Computed values

GeO6Ta2 [Cc], N substitutional on O, Wyckoff site 4a, x = 0.42, y = 0.42, z = 0.08 | r2SCAN with HSE06 band edges | (+3/+2) triple donor level below the conduction band 2.87 eV | (+2/+1) double donor level above the valence band 0.57 eV | (+2/+1) double donor level below the conduction band 2.73 eV | acceptor ionization energy (0/-1) 1.17 eV | (0/-1) acceptor level below the conduction band 2.13 eV